Calculated properties

* tetragonal Pd2OF2 in I41/amd, hole carriers: r²SCAN+SOC (remark: The undoped crystal's own electrons and holes change the coefficient by 10 μV/K or more up to 10¹⁹ per cm³ at 900 K, and the second set's often at heavier doping and lower temperature too. Those values, of which some even have their sign reversed, hang on the gap, and on giving electrons and holes the same relaxation time. r2SCAN usually makes a gap too narrow. HSE06 gives these bands a gap of 2.87 eV; The holes are so heavy that they may hop rather than move in bands, which the calculation assumes) S (600 K, doping 1e+18 cm⁻³) 876 μV/K, S (600 K, doping 1e+19 cm⁻³) 679 μV/K, S (600 K, doping 1e+20 cm⁻³) 481 μV/K, S (600 K, doping 1e+21 cm⁻³) 282 μV/K